{"compound": "trigonal YCuTe2 (yttrium copper telluride)", "space_group": "No. 156", "method": "r2SCAN+rVV10", "magnetic moment [μB/formula unit]": 0.00}
{"compound": "monoclinic SrHfGeO5", "space_group": "No. 15", "method": "r²SCAN", "magnetic moment [μB/formula unit]": 0.00}
{"compound": "HfNi2", "space_group": "I4/mmm", "method": "r²SCAN", "magnetic moment [μB/formula unit]": 0.00}
{"compound": "trigonal SrOsRhP2 (strontium osmium rhodium phosphide)", "space_group": "No. 154", "method": "r²SCAN", "magnetic moment [μB/formula unit]": 0.00}
{"compound": "orthorhombic VMnIrRh intermetallic", "space_group": "No. 47", "method": "r2SCAN+SOC", "remark": "doubtful", "magnetic moment [μB/formula unit]": 1.91}
{"compound": "monoclinic Au8TaO4(AsO4)7", "space_group": "No. 5", "method": "r²SCAN", "magnetic moment [μB/formula unit]": 0.00}
{"compound": "triclinic Ba16AuZr3O24 (barium gold zirconium oxide)", "space_group": "No. 2", "method": "r2SCAN0", "remark": "the magnetic order is undecided", "magnetic moment [μB/formula unit]": 1.00}
{"compound": "IrTa2O7", "space_group": "P4/mbm", "method": "r2SCAN+rVV10", "magnetic moment [μB/formula unit]": 0.43}